Q: What does r2SCAN give for Ca4DyO10B3 (Cm)?
A: The Fröhlich α (electrons) is 2.90, the stabilisation energy of the electron polaron is 185 meV, the m*_pol (electron) is 1.2 m_0, the hole Fröhlich parameter α_h is 6.57 and the effective longitudinal optical phonon frequency is 61 meV.

Q: What does r2SCAN give for SnLi8O6 (R-3)?
A: The Fröhlich α (electrons) is 2.48, the stabilisation energy of the electron polaron is 200 meV, the m*_pol (electron) is 1.0 m_0 and the effective longitudinal optical phonon frequency is 78 meV.

Task: estimate the r2SCAN result for CaMgZnF6 (P-31c).
Answer: Fröhlich α (electrons) 3.92, stabilisation energy of the electron polaron 222 meV, m*_pol (electron) 1.4 m_0 and effective longitudinal optical phonon frequency 54 meV

Task: estimate the r2SCAN result for Mo2PrCsO8 (Pccm).
Answer: Fröhlich α (electrons) 7.30 and effective longitudinal optical phonon frequency 37 meV

Q: What does r2SCAN give for Li2TaNbO6 (P4mm)?
A: The Fröhlich α (electrons) is 2.21, the stabilisation energy of the electron polaron is 190 meV, the m*_pol (electron) is 1.1 m_0 and the effective longitudinal optical phonon frequency is 84 meV.

Q: What does r2SCAN give for Y2Ge2O7 (P4_32_12)?
A: The Fröhlich α (electrons) is 2.00, the stabilisation energy of the electron polaron is 133 meV, the m*_pol (electron) is 0.69 m_0, the hole Fröhlich parameter α_h is 9.22 and the effective longitudinal optical phonon frequency is 65 meV.

Task: estimate the r2SCAN result for CdMg4S5 (I-4m2).
Answer: Fröhlich α (electrons) 0.908, stabilisation energy of the electron polaron 44 meV, m*_pol (electron) 0.34 m_0, hole Fröhlich parameter α_h 2.60, polaron binding energy for holes 129 meV and effective longitudinal optical phonon frequency 47 meV

Q: What does r2SCAN give for Mo3ThRb2O12 (C2/c)?
A: The Fröhlich α (electrons) is 11.6 and the effective longitudinal optical phonon frequency is 42 meV.

Q: What does r2SCAN give for SnZrO4 (C2/c)?
A: The Fröhlich α (electrons) is 1.88, the stabilisation energy of the electron polaron is 136 meV, the m*_pol (electron) is 0.88 m_0, the hole Fröhlich parameter α_h is 4.07, the polaron binding energy for holes is 303 meV and the hole-polaron mass m_pol is 8.3 m_0.

Q: What does r²SCAN+rVV10 and r²SCAN give for Cd2Mg2Te3Se (C2)?
A: The Fröhlich α (electrons) is 0.516, the stabilisation energy of the electron polaron is 13 meV, the m*_pol (electron) is 0.18 m_0, the hole Fröhlich parameter α_h is 1.01, the polaron binding energy for holes is 26 meV and the effective longitudinal optical phonon frequency is 26 meV.

Task: estimate the r²SCAN+rVV10 and r²SCAN result for InAsS3 (Pnma).
Answer: Fröhlich α (electrons) 1.26, stabilisation energy of the electron polaron 34 meV, m*_pol (electron) 0.56 m_0 and effective longitudinal optical phonon frequency 28 meV

Task: estimate the r2SCAN result for half-Heusler IrTiSb.
Answer: Fröhlich α (electrons) 0.351, stabilisation energy of the electron polaron 11 meV, m*_pol (electron) 0.70 m_0, hole Fröhlich parameter α_h 0.434, polaron binding energy for holes 14 meV and hole-polaron mass m_pol 1.0 m_0

Task: estimate the r2SCAN result for ScCu2YO4 (P-3m1).
Answer: Fröhlich α (electrons) 1.89, stabilisation energy of the electron polaron 112 meV, m*_pol (electron) 1.5 m_0, hole Fröhlich parameter α_h 4.17 and polaron binding energy for holes 258 meV

Q: What does r²SCAN+rVV10 and r²SCAN give for YLa3S6 (R-3)?
A: The Fröhlich α (electrons) is 3.38, the stabilisation energy of the electron polaron is 135 meV, the m*_pol (electron) is 9.2 m_0, the hole Fröhlich parameter α_h is 2.51, the polaron binding energy for holes is 98 meV and the hole-polaron mass m_pol is 2.5 m_0.

Q: What does r²SCAN+rVV10 and r²SCAN give for alpha-V2O5 (Pmmn)?
A: The Fröhlich α (electrons) is 2.80, the stabilisation energy of the electron polaron is 255 meV, the hole Fröhlich parameter α_h is 3.10, the polaron binding energy for holes is 292 meV and the effective longitudinal optical phonon frequency is 88 meV.

Q: What does r2SCAN give for Ir2Ba5O9 (P321)?
A: The Fröhlich α (electrons) is 9.47, the hole Fröhlich parameter α_h is 5.55 and the effective longitudinal optical phonon frequency is 38 meV.

Task: estimate the r2SCAN result for TbBS3 (Pna2_1).
Answer: Fröhlich α (electrons) 2.53, stabilisation energy of the electron polaron 80 meV, m*_pol (electron) 3.2 m_0, hole Fröhlich parameter α_h 2.91, polaron binding energy for holes 92 meV and hole-polaron mass m_pol 5.4 m_0

Q: What does r2SCAN give for TiZr3Pb4O12 (P1)?
A: The Fröhlich α (electrons) is 3.92, the stabilisation energy of the electron polaron is 244 meV and the effective longitudinal optical phonon frequency is 58 meV.

Q: What does r²SCAN+rVV10 and r²SCAN give for InBi3S6 (Cmc2_1)?
A: The Fröhlich α (electrons) is 1.65, the stabilisation energy of the electron polaron is 41 meV, the m*_pol (electron) is 0.98 m_0 and the effective longitudinal optical phonon frequency is 24 meV.

Q: What does r²SCAN+rVV10 and r²SCAN give for LiHSO4 (P21/c)?
A: The Fröhlich α (electrons) is 2.52, the stabilisation energy of the electron polaron is 207 meV, the m*_pol (electron) is 1.0 m_0 and the effective longitudinal optical phonon frequency is 79 meV.

Q: What does r2SCAN give for TeO2 (Fdd2)?
A: The Fröhlich α (electrons) is 1.98, the stabilisation energy of the electron polaron is 130 meV, the m*_pol (electron) is 1.0 m_0 and the effective longitudinal optical phonon frequency is 64 meV.

Task: estimate the r2SCAN result for RhYSr3O6 (R-3c).
Answer: Fröhlich α (electrons) 5.57 and effective longitudinal optical phonon frequency 53 meV

Task: estimate the r²SCAN+rVV10 and r²SCAN result for KAs4O6I (P6/mmm).
Answer: Fröhlich α (electrons) 2.45, stabilisation energy of the electron polaron 92 meV, m*_pol (electron) 0.96 m_0, hole Fröhlich parameter α_h 3.15, polaron binding energy for holes 117 meV and hole-polaron mass m_pol 1.8 m_0

Q: What does r²SCAN+rVV10 and r²SCAN give for ZrSnF6 (P2/c)?
A: The Fröhlich α (electrons) is 5.76, the hole Fröhlich parameter α_h is 5.50 and the effective longitudinal optical phonon frequency is 51 meV.